| crystal | symmetry | method | result |
|---|---|---|---|
| hexagonal LuIr | P6_3/mmc, #194 | r2SCAN+D3(BJ)+SOC | unit cell volume (Z = 2) 85.02 Å³; volume per atom 21.26 Å³ |
| CoSi | Fm-3m | DFT-PBEsol | volume of the unit cell (8 atoms) 97.98 Å³ |
| CsTlHfO3 | I4mm | DFT-HSE06 | unit cell volume 277.3 Å³; number of formula units Z 2 |
| hexagonal YScAu2Si2 | P-6m2, #187 | DFT-r2SCAN | cell volume 113.2 Å³; number of formula units Z 1 |
| orthorhombic GaAl2AsP2 | Imm2, #44 | MACE-MPA-0+D3(BJ) (machine-learned potential) | cell volume 252.1 Å³; number of atoms in the cell 12 |
| tetragonal ThZrN2I2 | P4mm, #99 | rev-vdW-DF2 | cell volume (Z = 1) 144.0 Å³; volume per atom 24.01 Å³ |
| Li3La3As4 | I-43d | DFT-r2SCAN | unit cell volume 870.0 Å³; number of formula units Z 4; volume per atom 21.75 Å³ |
| tetragonal Ca2FeTaO6 | P4/mmm, #123 | MACE-MPA-0 (machine-learned potential) | unit-cell volume (10 atoms) 126.0 Å³ |
| tetragonal Mn3SnO | P-4m2, #115 | optB88-vdW | unit-cell volume 72.49 Å³; number of formula units Z 1 |
| trigonal Ba3Fe2SnO9 | P-3m1, #164 | DFT-r2SCAN | unit cell volume (15 atoms) 192.8 Å³ |
| bcc Fe | Im-3m, #229 | DFT (LDA) | unit cell volume 20.84 Å³; number of atoms in the cell 2; volume per atom 10.42 Å³ |
| orthorhombic Ca5Sb3H | Pnma, #62 | DFT-HSE06 | unit-cell volume 994.7 Å³; number of formula units Z 4 |
| monoclinic Ni3Co2Pt | Pm, #6 | DFT-PBEsol | unit cell volume (Z = 2) 135.9 Å³ |
| orthorhombic Na2AgP | Cmcm, #63 | DFT-PBEsol | unit cell volume 339.3 Å³; number of atoms in the cell 16 |
| BN | P-6m2 | rev-vdW-DF2 | unit-cell volume 35.35 Å³; number of formula units Z 2 |
| rhombohedral Ba4Cd4P4Br3Cl | R3m, #160 | PET-MAD-S 1.6+D3(BJ) (machine-learned potential) | volume of the unit cell (hexagonal axes) 1422 Å³; number of formula units Z 3 |
| monoclinic Sn4Te4SSe3 | Cm, #8 | rVV10 | volume of the unit cell 697.8 Å³; number of formula units Z 2; volume per atom 29.07 Å³ |
| Ti3Nb2Co2 | C2/m | DFT-r2SCAN | volume of the unit cell (14 atoms) 215.3 Å³ |
| PtSe2Br6 | P-1 | r2SCAN+rVV10 | unit cell volume (Z = 2) 525.2 Å³ |
| tetragonal LiBaSeF | P4/nmm, #129 | r2SCANh | unit cell volume (Z = 2) 172.0 Å³ |
| Mg2GaPN4 | Pmn21 | DFT-r2SCAN | unit-cell volume (Z = 2) 175.5 Å³; volume per atom 10.97 Å³ |
| monoclinic BaAgMnF6 | Cc, #9 | PBE+U | cell volume 646.6 Å³; number of formula units Z 4; volume per atom 17.96 Å³ |
| tetragonal Ra2Sr2SiGe | P-4m2, #115 | HSE12s | cell volume 255.1 Å³; number of formula units Z 1; volume per atom 42.52 Å³ |
| Rb2In6As4Se | Fmm2 | r2SCAN+rVV10 | volume of the conventional unit cell (Z = 8) 3142 Å³ |